Calculated properties

Task: estimate the r2SCAN+rVV10 result for monoclinic Ag₃Cl₆I₂Ir in C2/m.
Answer: Ag 4d partial density of states at the Fermi level per eV per Ag atom 0.53, Ir 5d partial density of states at the Fermi level per eV per Ir atom 1.59, I 5p partial density of states at the Fermi level per eV per I atom 1.25 and Cl 3p partial density of states at the Fermi level per eV per Cl atom 0.42

Task: estimate the r2SCAN + SOC result for holes in triclinic InPSSe₃ in P1.
Answer: S at carrier concentration 1e+18 cm⁻³ and T = 300 K 470 uV/K, S at carrier concentration 1e+19 cm⁻³ and T = 300 K 277 uV/K, S at carrier concentration 1e+20 cm⁻³ and T = 300 K 126 uV/K and S at carrier concentration 1e+21 cm⁻³ and T = 300 K 88 uV/K

Q: What does r2SCAN give for Y<sub>2</sub>GaAs in Cmcm, no. 63?
A: The C<sub>11</sub> is 131 GPa, the C<sub>12</sub> is 45.5 GPa, the C<sub>13</sub> is 51.1 GPa, the C<sub>22</sub> is 137 GPa, the C<sub>23</sub> is 33.6 GPa and the C<sub>33</sub> is 144 GPa.

Task: estimate the r2SCAN result for CaPt<sub>5</sub> in P6/mmm, no. 191.
Answer: rms vibrational amplitude of calcium along a single axis at T = 0 K 0.060 Å and rms vibrational amplitude of platinum along a single axis at T = 0 K 0.031 Å

Q: What does HSE06 give for the (02-21) Cu<sub>3</sub>VTe<sub>3</sub>S surface in R3m, no. 160 (top layer Cu, then 2 Cu, from the bulk band edges)?
A: The surface IP is 5.83 eV.

Task: estimate the r2SCAN result for Cu2HgGeSe3S in Cm.
Answer: DOS at E<sub>F</sub> with SOC 0.00 per eV per atom

Task: estimate the r2SCAN+rVV10 result for Sc<sub>2</sub>HI<sub>3</sub> in C2/m, no. 12.
Answer: net magnetization 0.00 μB/atom

Task: estimate the HSE06 result for Au2InPd7Sn2 in Cm (at 10 GPa).
Answer: theoretical VBM–CBM gap 0.00 eV

Q: What does rVV10 give for In4Te2SeS in R3m?
A: The volume is 32.8 Å³/atom.

Q: What does PBEsol give for a silicon-for-phosphorus substitution (site 1 of 5) in Ga<sub>5</sub>AlP<sub>5</sub>As in P3m1, no. 156 (substituted fraction x = 1/15)?
A: The substitutional energy is 1.61 eV.

Q: What does r2SCAN with HSE06 band edges give for TiCu on O-terminated diamond(110) (remark: this method failed its lab check)?
A: The barrier height Φ<sub>Bn</sub> is 2.91 eV and the barrier height Φ<sub>Bp</sub> is 2.38 eV.

Task: estimate the r2SCAN+rVV10 result for the (101) SbPO<sub>4</sub> surface in P2<sub>1</sub>/m, no. 11 (top layer O, then O and P).
Answer: displacement of surface oxygen atoms away from the middle of the slab -0.63 Å

Q: What does PBEsol give for SnSi<sub>7</sub> in Amm2, no. 38?
A: The lowest ω<sub>opt</sub>(Γ) (< 0 if imaginary) is 54.35 1/cm, the mean phonon thermal conductivity κ<sub>ph</sub> at a temperature of 300 K is 38.09 W/mK and the isotropic average of the lattice thermal conductivity tensor at 300 K in the absence of isotopic disorder is 41.41 W/mK.

Task: estimate the r2SCAN result for Pd<sub>6</sub>AgHg<sub>5</sub> in P2/m, no. 10.
Answer: shear modulus 38 GPa and E 105 GPa

Q: What does r2SCAN give for La<sub>2</sub>BiO<sub>2</sub> in I4/mmm, no. 139?
A: The width of the energy range where the principal components of Re ε differ in sign is 1.66 eV and the average interband ε₂ between 800 and 2500 nm is 0.27.

Task: estimate the r2SCAN result for Rb<sub>3</sub>Na<sub>2</sub>HgF<sub>9</sub> in P-3m1, no. 164.
Answer: zz component of the Na electric-field-gradient tensor in its principal axis system 0.20 ×10²¹ V/m², electric field gradient asymmetry η at the sodium nucleus 0.00, magnitude of the Na quadrupole coupling constant 0.495 MHz and highest nuclear quadrupole resonance frequency of sodium 0.247 MHz

Q: What does r2SCAN give for Ti<sub>3</sub>V in Fm-3m, no. 225?
A: The shear modulus is 38 GPa and the E is 102 GPa.

Task: estimate the r2SCAN result for the (101) BaPdGe<sub>3</sub> surface in I4mm, no. 107 (top layer Ba, then Ge and Ge).
Answer: WF 1.97 eV

Task: estimate the r2SCAN+rVV10 result for S<sub>0.52</sub>Ge<sub>0.28</sub>Se<sub>0.2</sub> glass (remark: a learned potential made the glass).
Answer: harmonic specific heat at 100 K 0.256 kJ/(kg K), harmonic specific heat at 150 K 0.331 kJ/(kg K), harmonic specific heat at 200 K 0.377 kJ/(kg K), harmonic specific heat at 250 K 0.405 kJ/(kg K), harmonic specific heat at 300 K 0.423 kJ/(kg K) and harmonic specific heat at 400 K 0.443 kJ/(kg K)

Task: estimate the r2SCAN+rVV10 result for Al<sub>0.54</sub>Y<sub>0.24</sub>Si<sub>0.22</sub>O<sub>x</sub> glass (remark: a learned potential made the glass).
Answer: harmonic specific heat at 100 K 0.219 kJ/(kg K), harmonic specific heat at 150 K 0.356 kJ/(kg K), harmonic specific heat at 200 K 0.471 kJ/(kg K), harmonic specific heat at 250 K 0.564 kJ/(kg K), harmonic specific heat at 300 K 0.637 kJ/(kg K) and harmonic specific heat at 400 K 0.740 kJ/(kg K)

Q: What does PET-OMat-S (machine-learned potential) give for Hg<sub>2</sub>Mg<sub>2</sub>STe<sub>2</sub>Se in Amm2, no. 38?
A: The ΔH<sub>f</sub> is -0.60 eV per atom.

Task: estimate the r2SCAN result for BaLaAu4 in I-4m2.
Answer: volume-specific absorption cross-section σ<sub>abs</sub>/V of a small sphere in H₂O (400–700 nm) 26 μm²/μm³ and volume-specific absorption cross-section σ<sub>abs</sub>/V of a small sphere in H₂O (700–1350 nm) 7.9 μm²/μm³

Q: What does r2SCAN + SOC give for Ba<sub>5</sub>ZrN<sub>4</sub>F<sub>2</sub> in Amm2, no. 38 (remark: The undoped crystal's own electrons and holes change the coefficient by 10 μV/K or more up to 10¹⁸ per cm³ at 900 K, and the second set's often at heavier doping and lower temperature too. Those values hang on the gap, and on giving electrons and holes the same relaxation time. r2SCAN usually makes a gap too narrow. HSE06 gives these bands a gap of 1.81 eV)?
A: The thermoelectric power of the undoped crystal parallel to the a axis at 900 K is -496 uV/K, the Seebeck coefficient S<sub>b</sub> of the undoped material at 900 K is -357 uV/K and the undoped c-axis Seebeck coefficient at 900 K is -52 uV/K.

Q: What does r2SCAN give for La<sub>3</sub>Mg<sub>2</sub>In in P4/mmm, no. 123?
A: The zz component of the Mg electric-field-gradient tensor in its principal axis system is 0.33 ×10²¹ V/m², the electric field gradient asymmetry η at the magnesium nucleus is 0.00, the magnitude of the Mg quadrupole coupling constant is 1.59 MHz, the highest nuclear quadrupole resonance frequency of magnesium is 0.476 MHz, the zz component of the In electric-field-gradient tensor in its principal axis system is -8.11 ×10²¹ V/m² and the electric field gradient asymmetry η at the indium nucleus is 0.00.